We ran vdW-DF2 on Ag2GeTe3 (Cmc21) and found that its unit-cell volume (24 atoms) is 858.8 Å³. When Ta2RuAlN2 (P4/nmm) is calculated with HSE03, the unit-cell volume is 150.3 Å³ and the number of formula units Z is 2. When InGaB2N4 (P1) is calculated with MACE-MPA-0 (machine-learned potential), the unit-cell volume is 224.3 Å³ and the number of formula units Z is 3. When NaPaKr2Cl6 (P-3m1) is calculated with r²SCAN+rVV10, the unit-cell volume (Z = 1) is 329.8 Å³ and the volume per atom is 32.98 Å³. When Zn2TiO4 (Fd-3m) is calculated with GGA-PBEsol, the unit-cell volume (Z = 8) is 600.1 Å³. When ZrOSe (P4/nmm) is calculated with PET-MAD-S 1.6 (machine-learned potential), the unit-cell volume (6 atoms) is 90.51 Å³ and the volume per atom is 15.09 Å³. We ran r²SCAN on Ta2AuC (P63/mmc) and found that its unit-cell volume is 117.8 Å³ and its number of atoms in the cell is 8. When ScRhS (F-43m) is calculated with r²SCAN, the unit-cell volume (Z = 4) is 205.0 Å³. When L12 TmIn3 is calculated with r²SCAN, the unit-cell volume is 95.76 Å³ and the number of formula units Z is 1. When TiHfCN (R3m) is calculated with GGA-PBEsol, the unit-cell volume (hexagonal axes, 12 atoms) is 129.0 Å³. When Mg2Y3Sc (P4/mmm) is calculated with LDA, the unit-cell volume is 157.0 Å³, the number of formula units Z is 1 and the volume per atom is 26.16 Å³. We ran r²SCAN on La2Mn2Ni15 (R-3m) and found that its unit-cell volume (hexagonal axes, 57 atoms) is 745.6 Å³. We ran GGA-PBE on Sc2GaAlO6 (R3) and found that its unit-cell volume (hexagonal axes) is 316.7 Å³ and its number of formula units Z is 3. When BiAsS3 (R3c) is calculated with HSE06+D3, the unit-cell volume (hexagonal axes, 30 atoms) is 735.0 Å³. We ran r²SCAN on La2Cu2Al (C2/c) and found that its unit-cell volume is 451.2 Å³ and its number of atoms in the cell is 20. We ran LDA on B4N3P (Pmm2) and found that its unit-cell volume (8 atoms) is 82.57 Å³ and its volume per atom is 10.32 Å³.